formula & symmetry & functional & remark & result \\
\hline
MoAt$_{3}$ & P6$_{3}$/mcm & r2SCAN+rVV10 & - & electron density of states mass 1.3 m_e; effective density of conduction states at 300 K 3.7e+19 per cm³; distance to the next conduction band of its spin 0.00 eV; hole mass 2.0 m_e; hole density of states mass 5.4 m_e; effective density of valence states at 300 K 3.2e+20 per cm³ \\
amorphous Sb33Ge14Te53 & - & r2SCAN+rVV10 & a learned potential made the glass; its conductivities tend to be high & Cahill-Pohl minimum thermal conductivity at 300 K 0.25 W/(m K); Cahill-Pohl minimum thermal conductivity at high temperature 0.25 W/(m K); longitudinal speed of sound 2.29 km/s; transverse speed of sound 1.24 km/s \\